Task: estimate the r2SCAN+rVV10 result for a neutral As monovacancy in claudetite (As<sub>2</sub>O<sub>3</sub>) (site 4e at 0.16 0.15 0.15, As-rich).
Answer: formation energy without structural relaxation 7.58 eV and total magnetic moment change ΔM 1 Bohr magnetons